When Ca3Tl3SeS2Cl3 (Cm) (-1% uniaxial strain along [100]) is calculated with r2SCAN+rVV10, the maximum distance from Se to its first-shell neighbors is 3.040 Å and the mean strain normal to the load axis is 0.299 %.
We ran DFT (PBEsol) on BiSbTe2Se2 (Cm) (at 1 GPa) (remark: doubtful: the cells may differ in a second way, such as a distortion that only some of them made, so their differences needn't come from the stated change) and found that its maximum distance from Se to its first-shell neighbors is 2.956 Å and its ΔV/V0 is -7.935 %.